Simulation summary

Within r2SCAN, orthorhombic Sc₂MgPd₅ intermetallic (Pbam) is found to have a L* of 81, an a* coordinate in CIELAB color space of -1, a CIE b* of 1 and a chroma (C*_ab) of 2.

orthorhombic rubidium plutonium fluoride (RbPuF₄) (Pnma) was studied in r²SCAN shifted to the HSE06 gap, where its direct absorption onset at α = 1 μm⁻¹ equals 3.79 eV, its calculated absorption onset relative to the band gap equals 0.10 eV, its direct absorption onset at α = 10 μm⁻¹ equals 7.29 eV, its direct contribution to the absorption coefficient at 589 nm equals 0.00 per μm and its ideal solar cell efficiency for a 0.5 μm thick absorber with direct absorption only equals 0.2 %.